Formula, Space group, Case, Functional, Remark, Result, measured
Ag1 Ca1 F1 Te1, "P4/nmm, no. 129", -, DFT (r2SCAN), -, phonon contribution to the entropy (T = 50 K) 23.2 J/(mol K); phonon contribution to the entropy (T = 100 K) 61.2 J/(mol K); phonon contribution to the entropy (T = 200 K) 117.6 J/(mol K); phonon contribution to the entropy (T = 298 K) 154.4 J/(mol K); phonon contribution to the entropy (T = 600 K) 222.4 J/(mol K); phonon contribution to the entropy (T = 1000 K) 273.2 J/(mol K), -
Pu1 Rb2 S4 U1, "P2/m, no. 10", -, r2SCAN+rVV10, -, energy of cohesion 4.82 eV/atom; total density of states (TDOS) at EF 0.33 per eV per atom; γ_bare 6.24 mJ/(mol K²); density ρ 5.70 g cm⁻³; SOC-corrected formation energy -1.837 eV/atom, -
Al1 Ga3 P4, "I-42m, no. 121", -, DFT (r2SCAN), -, V(300 K) 20.48 Å³/atom; ρ(300 K) 3.65 g cm⁻³; static bulk modulus B0 88 GPa; bulk modulus of elasticity at 0 K 87 GPa; bulk modulus of elasticity at 300 K 86 GPa; Cp at 300 K 172.0 J/(mol K), -
Al1 Rh1 Y1, "Pnma, no. 62", -, DFT (r2SCAN), -, E above hull 17 meV atom⁻¹; energy of cohesion 5.32 eV/atom; total density of states (TDOS) at EF 0.47 per eV per atom; γ_bare 3.36 mJ/(mol K²); density ρ 6.36 g cm⁻³, -
Bi2 Sn1 Te3 Y6, "C2/m, no. 12", -, r2SCAN+rVV10, -, E above hull 9 meV atom⁻¹; energy of cohesion 4.87 eV/atom; total density of states (TDOS) at EF 0.31 per eV per atom; γ_bare 8.8 mJ/(mol K²); density ρ 6.70 g cm⁻³; SOC-corrected formation energy -1.345 eV/atom, -
Fe1 Ga3 Nb2, "P63/mmc, no. 194", "(10-10) slab, 8.7 Å thick film", PBEsol+DMFT, -, linear specific heat coefficient γ 14.346 mJ/(mol K²), -
Ge2 Mn2 Ni1, "Pmc21, no. 26", -, DFT (r2SCAN), -, E above hull 144 meV atom⁻¹; energy of cohesion 3.89 eV/atom; total density of states (TDOS) at EF 0.51 per eV per atom; γ_bare 6.00 mJ/(mol K²); density ρ 7.27 g cm⁻³, -
Au3 Ca2 Zn1, "Cm, no. 8", -, DFT (r2SCAN), -, E above hull 0.0 meV atom⁻¹; energy of cohesion 3.38 eV/atom; total density of states (TDOS) at EF 0.41 per eV per atom; γ_bare 5.76 mJ/(mol K²); density ρ 9.39 g cm⁻³; SOC-corrected formation energy -0.733 eV/atom, -
In-Zn-Mg-Ga-O glass (cation ratio In:Zn:Mg:Ga = 56:20:19:5), -, -, r2SCAN+rVV10, a learned potential made the glass, phonon entropy Sph (T = 300 K) 2.57 k_B per atom; phonon zero-point energy 61.7 meV atom⁻¹, -
Au2 Nb1 Ta1, "Cmm2, no. 35", -, PBEsol+DMFT, -, linear specific heat coefficient γ 7.252 mJ/(mol K²), -
Ag2 Ge1 Mn1 Te4, "I-42m, no. 121", -, r2SCAN+rVV10, -, phonon contribution to the entropy (T = 50 K) 80.8 J/(mol K); phonon contribution to the entropy (T = 100 K) 169.6 J/(mol K); phonon contribution to the entropy (T = 200 K) 289.6 J/(mol K); phonon contribution to the entropy (T = 298 K) 365.6 J/(mol K); phonon contribution to the entropy (T = 600 K) 502.4 J/(mol K); phonon contribution to the entropy (T = 1000 K) 604.0 J/(mol K), -
Y5SeS5, C2/m, -, DFT (r2SCAN), -, E above hull 33 meV atom⁻¹; energy of cohesion 5.74 eV/atom; total density of states (TDOS) at EF 0.30 per eV per atom; γ_bare 7.9 mJ/(mol K²); density ρ 4.40 g cm⁻³, -
Co1 Pt6 V2, "Fmmm, no. 69", -, DFT (r2SCAN), -, E above hull 4 meV atom⁻¹; energy of cohesion 5.82 eV/atom; total density of states (TDOS) at EF 0.67 per eV per atom; γ_bare 14.13 mJ/(mol K²); density ρ 17.07 g cm⁻³; SOC-corrected formation energy -0.453 eV/atom, -
Ag2GeTe2Se, Cmc21, -, r2SCAN+rVV10, -, CV at 50 K 75.6 J/(mol K); CV at 100 K 117.0 J/(mol K); CV at 200 K 139.2 J/(mol K); CV at 298 K 144.6 J/(mol K); CV at 600 K 148.2 J/(mol K); CV at 1000 K 149.4 J/(mol K), -
Au1 In4 Ni1, "P4/mmm, no. 123", -, PBEsol+DMFT, -, linear specific heat coefficient γ 5.436 mJ/(mol K²), -
Bi1 Mg3 N1, "C2/m, no. 12", -, DFT (r2SCAN), -, E above hull 129 meV atom⁻¹; energy of cohesion 2.95 eV/atom; total density of states (TDOS) at EF 0.19 per eV per atom; γ_bare 2.25 mJ/(mol K²); density ρ 5.06 g cm⁻³; SOC-corrected formation energy -0.492 eV/atom, -
ZrV2WC2, Pmma, -, PBEsol+DMFT, -, linear specific heat coefficient γ 8.172 mJ/(mol K²), -
t-hafnium(IV) oxide (HfO2), -, under 2.5 GPa, DFT (r2SCAN), -, 298.15 K entropy 59.22 J/(mol K), HfO2 (phase not stated) at ambient pressure: standard entropy = 59 J/(mol K) (298 K)
TiAg3Au12, P4/mmm, -, DFT (r2SCAN), -, E above hull 35 meV atom⁻¹; energy of cohesion 3.50 eV/atom; total density of states (TDOS) at EF 0.38 per eV per atom; γ_bare 14.2 mJ/(mol K²); density ρ 16.32 g cm⁻³; SOC-corrected formation energy -0.109 eV/atom, -
Y2NiPd, P21/m, -, DFT (r2SCAN), -, E above hull 21 meV atom⁻¹; energy of cohesion 4.88 eV/atom; total density of states (TDOS) at EF 0.71 per eV per atom; γ_bare 6.68 mJ/(mol K²); density ρ 6.71 g cm⁻³, -
Sc6SiBi2, P-62m, -, DFT (r2SCAN), -, E above hull 1 meV atom⁻¹; energy of cohesion 4.39 eV/atom; total density of states (TDOS) at EF 0.77 per eV per atom; γ_bare 16.38 mJ/(mol K²); density ρ 5.71 g cm⁻³; SOC-corrected formation energy -0.659 eV/atom, -
Rh1 Sn2, "Fm-3m, no. 225", -, DFT (r2SCAN), -, lowest q = 0 optical phonon frequency ν_opt (minus sign if imaginary) 140.9 1/cm; average linear CTE at 300 K 11.29 ppm/K; average Grüneisen parameter at 300 K 2.034; constant-pressure heat capacity at 300 K 74.64 J/(mol K); 298.15 K entropy 118.11 J/(mol K), -
Ir1 Ti5, "Cmmm, no. 65", -, "r2SCAN, harmonic", -, "ω_upper/ω_lower of the lowest phonon gap (r2SCAN, 1 if none) 1; E_ZPE (r2SCAN) 32.3 meV atom⁻¹; r2SCAN vibrational entropy at 298 K 192.6 J/(mol K)", -
Nb3 Ru1 Ta4, "P4/mmm, no. 123", -, DFT (r2SCAN), -, E above hull 39 meV atom⁻¹; energy of cohesion 7.32 eV/atom; total density of states (TDOS) at EF 0.93 per eV per atom; γ_bare 17.52 mJ/(mol K²); density ρ 13.2 g cm⁻³; SOC-corrected formation energy -0.150 eV/atom, -
Pt3 Ru5, "C2/m, no. 12", -, PBEsol+DMFT, -, linear specific heat coefficient γ 23.496 mJ/(mol K²), -
thallium(I) orthoborate (Tl3BO3), "P63/m, no. 176", -, DFT (r2SCAN), -, CV at 50 K 67.9 J/(mol K); CV at 100 K 99.4 J/(mol K); CV at 200 K 123.2 J/(mol K); CV at 298 K 137.2 J/(mol K); CV at 600 K 158.9 J/(mol K); CV at 1000 K 168.0 J/(mol K), -
Co15 Fe2 Sc2, "R-3m, no. 166", -, DFT (r2SCAN), -, E above hull 40 meV atom⁻¹; energy of cohesion 4.74 eV/atom; total density of states (TDOS) at EF 0.68 per eV per atom; γ_bare 30.4 mJ/(mol K²); density ρ 7.78 g cm⁻³, -
S1 Se1 Zr1, "Pnma, no. 62", -, DFT (r2SCAN), -, lowest q = 0 optical phonon frequency ν_opt (minus sign if imaginary) 75.69 1/cm; average linear CTE at 300 K 9.994 ppm/K; average Grüneisen parameter at 300 K 1.320; constant-pressure heat capacity at 300 K 70.29 J/(mol K); 298.15 K entropy 93.78 J/(mol K), -
Al3 As3 Ga1 P1, "R3m, no. 160", -, DFT-PBEsol, -, 298.15 K entropy 217.52 J/(mol K), -
Zn2SiO4, I-42d, -, "r2SCAN, quasi-harmonic to first order, at constant pressure, with the electrons' part, if any", -, "CP (r²SCAN, T = 300 K) 123.2 J/(mol K)", "Zn2SiO4 (willemite, R-3): heat capacity = 123.3 J/(mol K) (298 K)"
Fe1 Ga1 Hf1 Ir1, "F-43m, no. 216", "(110) slab, 8.7 Å thick film", PBEsol+DMFT, -, linear specific heat coefficient γ 38.452 mJ/(mol K²), -
Br2 Cl2 Ir1, "P2/m, no. 10", -, r2SCAN+rVV10, -, E above hull 55 meV atom⁻¹; energy of cohesion 3.09 eV/atom; total density of states (TDOS) at EF 0.57 per eV per atom; γ_bare 6.70 mJ/(mol K²); density ρ 5.76 g cm⁻³; SOC-corrected formation energy -0.473 eV/atom, -